Simulation summary

| compound | space group | method | remark | result |
|---|---|---|---|---|
| ScHfZn4 | No. 216 | r2SCAN | - | total spin moment 1.78 μB/formula unit |
| CaMn4O8 | No. 166 | WC | - | magnetic moment per formula unit 10.00 μB |
| ZnTlAs | No. 194 | r2SCAN | - | total spin moment 0.00 μB/formula unit |
| Ba3Zn2Ge4 | No. 189 | r2SCAN | - | net moment 0.00 μB/formula unit |
| KPuTiO5 | C2/c | r2SCAN | - | magnetic moment 3.00 μB per formula unit |
| MnCo7 | No. 123 | r2SCAN | another spin order may be lower | total spin moment per formula unit 15.40 μB |
| Fr3AlCl6 | R-3c | r2SCAN+rVV10 | - | total spin moment 0.00 μB per formula unit |
| Co2TaS3 | No. 11 | r2SCAN+rVV10 | - | total spin moment per formula unit 0.00 μB |
| CuMn2Sb2O6(OH)4 | No. 14 | PBE0 | - | net magnetic moment 0.00 μB per formula unit |
| Cu2CrGaO4 | No. 12 | r2SCAN | - | total spin moment per formula unit 0.00 μB |
| FeCoPd2As2 | No. 115 | r2SCAN | doubtful; other calculations of this phase find no net moment | magnetic moment 1.02 μB/formula unit |
| zinc blende GeSi | No. 216 | r2SCAN+rVV10 | - | total spin moment 0.00 μB per formula unit |
| CuZnSn2O6 | No. 146 | AM05 | another spin order may be lower | magnetic moment per formula unit 1.0 μB |
| Ba2OBr2 | No. 72 | HSE06 | - | total spin moment per formula unit 0.00 μB |
| RbB3O5 | I-4 | r2SCAN | - | magnetic moment 0.00 μB per formula unit |
| L12 Pt3In | No. 221 | PBE | - | net magnetisation per formula unit 0.00 μ_B |